Calculated properties

Hf2Nb2C3 (C2/m), (20-1) surface, ending in Hf over C
functional: DFT-r2SCAN
vacuum work function: 3.76 eV

YMgTl(11-21) surface (P-62m), terminated by a half layer of MgTl over Y
functional: DFT-r2SCAN
vacuum work function: 3.66 eV

ZrNbNiSi2(100) surface (C2/m), 8.7 Å thin film
functional: DFT-r2SCAN
vacuum work function: 3.83 eV

YSc4Zn5(001) surface (P4/mmm), terminated by Zn over Sc
functional: DFT-r2SCAN
vacuum work function: 4.30 eV

PtSi3P2(014) surface (P1), terminated by PtSi2.5P1.5 (out of PtSi3P2) over PtSi3P2
functional: DFT-r2SCAN
vacuum work function: 4.61 eV

LaPd6Bi(100) surface (P4/mmm), terminated by LaPd2Bi over 4 Pd
functional: DFT-r2SCAN
vacuum work function: 3.53 eV

AuCuZn2 (Pmmn), (100) surface, 11.0 Å film
functional: DFT-HSE06
vacuum work function: 4.68 eV

La2GaTe(11-20) surface (R-3m), 4.3 Å thin film
functional: DFT-HSE06
vacuum work function: 2.96 eV

Sr2Pt2Cu(112) surface (Immm)
functional: DFT-r2SCAN
vacuum work function: 2.84 eV

Y2Pd2Au (P4/mbm), (100) surface, 7.4 Å film
functional: DFT-r2SCAN
vacuum work function: 3.24 eV

La3FeAl3Ge2 (P-62m), (10-10) surface, ending in La over Ge
functional: DFT-r2SCAN
vacuum work function: 2.53 eV

Sr3Cu2Ga7 (C2/m), (100) surface, 9.1 Å film
functional: BEEF-vdW
vacuum work function: 3.32 eV

CaCu4In(110) surface (F-43m), terminated by 2 Cu over CaCu2In
functional: DFT-r2SCAN
vacuum work function: 4.21 eV

LaCrSb3(110) surface (Pbcm), terminated by La over Sb, 2 Sb, Sb and La
functional: r2SCAN+rVV10
vacuum work function: 4.10 eV

ErPtSi(101) surface (Pnma)
functional: DFT-r2SCAN
vacuum work function: 3.14 eV

NiRhBi4(011) surface (P21/c), spin polarisation off
functional: r2SCAN+rVV10
vacuum work function: 4.17 eV

GdAl(110) surface (Cmcm), terminated by Gd over Al
functional: DFT-r2SCAN
vacuum work function: 2.97 eV

TaS2, isolated sheet
functional: DFT-PBEsol
vacuum work function: 5.10 eV

LaPt2Zn3(10-11) surface (P6/mmm), terminated by Zn over Pt
functional: DFT-r2SCAN
vacuum work function: 4.21 eV

Zr3Si2(210) surface (P4/mbm)
functional: DFT-r2SCAN
vacuum work function: 3.73 eV

Ta3C(10-11) surface (R-3m)
functional: DFT-r2SCAN
vacuum work function: 4.05 eV

LuNiO3(100) surface (Imma), terminated by a half layer of O over LuNiO
functional: DFT-r2SCAN
vacuum work function: 6.14 eV

Zn2GaCr3Te8(10-11) surface (R-3m), terminated by Zn over 3 Te
functional: r2SCAN+rVV10
vacuum work function: 5.65 eV

NaCdInSb2(001) surface (P2/m)
functional: r2SCAN+rVV10
vacuum work function: 2.86 eV

BaGaGe (P63/mmc), (0001) surface, ending in Ga over Ge
functional: DFT-r2SCAN
vacuum work function: 4.79 eV

Hf4GaAsN2(11-20) surface (P-6m2), 8.2 Å thin film
functional: DFT-PBEsol
vacuum work function: 3.54 eV

LiPd2Sn(331) surface (Fm-3m)
functional: DFT-r2SCAN
vacuum work function: 3.95 eV

Zr2CoNi (P21/m), (010) surface, 8.0 Å film
functional: DFT-HSE06
vacuum work function: 3.94 eV

CeIr2Si2(103) surface (I4/mmm), terminated by Ir over Si, pattern: 1 of 2 that end so
functional: DFT-r2SCAN
vacuum work function: 3.83 eV

SrCoN (P42/mmc), (101) surface
functional: DFT-r2SCAN
vacuum work function: 2.84 eV

YZn3(001) surface (Pnma), 14.9 Å thin film
functional: DFT-HSE06
vacuum work function: 3.20 eV

BaY4S6(001) surface (Cmcm), terminated by S over Y
functional: DFT-r2SCAN
vacuum work function: 3.64 eV